DFT results

KLi$_6$UO$_6$ (#166) | r²SCAN+U | unsigned on-site spin magnetic moment (U, w/ SOC): 0.84 μ_B | spin contribution to the total magnetic moment with SOC: 0.94 μB per formula unit
Eu$_3$Rh$_4$Al$_{12}$ (#194) | DFT-r2SCAN | interband contribution to ε$_2$ at 0.5 eV: 50 | interband contribution to ε$_2$ at 0.75 eV: 38 | interband contribution to ε$_2$ at 1 eV: 31 | interband contribution to ε$_2$ at 1.25 eV: 22 | interband contribution to ε$_2$ at 1.5 eV: 21 | interband contribution to ε$_2$ at 2 eV: 16
R-3m Bi2Te2S(0001) on R-3 Zn2SiO4(21-31) | r²SCAN+rVV10 | work of separation: 0.41 J/m² | shortest interfacial contact distance: 2.68 Å | interface dipole: -0.99 eV
Gd$_2$H$_2$I$_3$Cl (#156) | r²SCAN+rVV10 | V$_{zz}$(Cl): -0.63 ×10²¹ V/m² | electric field gradient asymmetry η at the chlorine nucleus: 0.01 | modulus of the chlorine nuclear quadrupole coupling e²Qq/h: 1.25 MHz | max. NQR freq. (Cl): 0.624 MHz
VCuAl (#107) | DFT-r2SCAN | resistivity ρ at 300 K: 26.6 μΩ·cm
moganite-type aluminium orthophosphate | DFT-r2SCAN | root-mean-square displacement of Al along one axis at 0 K: 0.046 Å | root-mean-square displacement of P along one axis at 0 K: 0.042 Å | root-mean-square displacement of O along one axis at 0 K: 0.062 Å
Mn$_3$Al$_2$Si$_3$O$_{12}$ garnet, neutral V$_\text{O}$ | r²SCAN+U | net magnetic moment of the vacancy supercell relative to the pristine supercell: 0.00 μ_B
BaCa3Te4 (P63/mmc), at 600 K | r²SCAN+rVV10 | percentage ratio of third-order to harmonic forces under classical thermal sampling: 29 | four-phonon percentage of the total scattering rate of heat-carrying phonons: 14 | 100 × κ$_C$/(κ$_P$ + κ$_C$): 14